Simulation summary

According to r2SCAN, RbSbTeO6 [P312] has a shear modulus of 27.8 GPa, a Young's modulus of 71.7 GPa, a Poisson ratio of 0.29, a density of 4.69 g/cm³, a hydrostatic bulk modulus of 42.2 GPa and a universal anisotropy index of 3.3.